Within GGA-PBEsol, tetragonal CsNaPo [P4/nmm] is found to have a vt (polycrystal) of 1.205 km s⁻¹ and an elastic-constant Debye temperature TD of 115.5 K.

monoclinic Li₂AlCoO₄ [P2/m] was studied in N12, where its vt (polycrystal) equals 4.994 km s⁻¹ and its elastic-constant Debye temperature TD equals 829.1 K.

Within GGA-PBEsol, orthorhombic Ag₂InGaO₄ [Pmma] is found to have a vt (polycrystal) of 2.313 km s⁻¹ and an elastic-constant Debye temperature TD of 328.1 K.

monoclinic CoCuNi₂ [P2/m] was studied in MACE-MPA-0 (machine-learned potential), where its vt (polycrystal) equals 3.130 km s⁻¹ and its elastic-constant Debye temperature TD equals 465.8 K.

triclinic Ta₃WCo₆ [P1] was studied in EAM (force field) (remark: doubtful: it relaxed to a cell whose proportions differ from the given one's by over 8%), where its vt (polycrystal) equals 2.268 km s⁻¹ and its elastic-constant Debye temperature TD equals 320.2 K.

monoclinic Zn₇Se₄S₂Te [Cm] was studied in PET-OMAD-S (machine-learned potential), where its vt (polycrystal) equals 2.355 km s⁻¹ and its elastic-constant Debye temperature TD equals 278.9 K.

Within GGA-PBEsol, K2AcYSe4 [P2/m] is found to have a vt (polycrystal) of 2.116 km s⁻¹ and an elastic-constant Debye temperature TD of 222.9 K.

Within GGA-PBEsol, triclinic CsVOBrCl₃ [P1] is found to have a vt (polycrystal) of 1.091 km s⁻¹ and an elastic-constant Debye temperature TD of 119.3 K.

Si3Ge3N8 [R-3m] was studied in GGA-PBEsol, where its vt (polycrystal) equals 6.148 km s⁻¹ and its elastic-constant Debye temperature TD equals 968.1 K.

Within MACE-MPA-0 (machine-learned potential), triclinic Cu₄Sn₂S₂Te₃Se [P1] is found to have a vt (polycrystal) of 1.608 km s⁻¹ and an elastic-constant Debye temperature TD of 183.2 K.

monoclinic Cu₂B₂S₃Se [Pc] was studied in PET-OMAD-S (machine-learned potential), where its vt (polycrystal) equals 3.612 km s⁻¹ and its elastic-constant Debye temperature TD equals 492.3 K.

orthorhombic Zr₂TiNi₄Ge₄ [Immm] was studied in MACE-MPA-0 (machine-learned potential), where its vt (polycrystal) equals 3.265 km s⁻¹ and its elastic-constant Debye temperature TD equals 440.1 K.

Within MACE-MPA-0 (machine-learned potential), rhombohedral Zn₂Al₃GaO₈ [R3̄m] is found to have a vt (polycrystal) of 4.322 km s⁻¹ and an elastic-constant Debye temperature TD of 665.5 K.

tetragonal Ta₂MnPd₉ [I4/mmm] (I4/mmm ordering, 67% unlike pairs) was studied in PET-OMat-S (machine-learned potential) (remark: not the ground state), where its vt (polycrystal) equals 2.441 km s⁻¹ and its elastic-constant Debye temperature TD equals 326.9 K.

orthorhombic FrTlMnF₅ [Pmmm] was studied in Hartree-Fock, where its vt (polycrystal) equals 1.314 km s⁻¹ and its elastic-constant Debye temperature TD equals 151.9 K.

tetragonal GdIr₂Ga₂ [I4/mmm] was studied in HSE, where its vt (polycrystal) equals 2.269 km s⁻¹ and its elastic-constant Debye temperature TD equals 288.4 K.